Simulation summary

Formula; Space group; Method; Result
orthorhombic ZrSnS4; Imma; rev-vdW-DF2; "cell volume 568.2 Å³; number of atoms in the cell 24; volume per atom 23.67 Å³"
Fe2Sc4SiGe3; Cm; GGA-PBEsol; "unit cell volume 325.7 Å³; number of formula units Z 2; volume per atom 16.29 Å³"
tetragonal PbVNO2; P4/mmm; rSCAN; unit-cell volume (Z = 1) 57.68 Å³
tetragonal AgLiAl2Se4; I-4; SOGGA; "unit cell volume 371.5 Å³; number of atoms in the cell 16; volume per atom 23.22 Å³"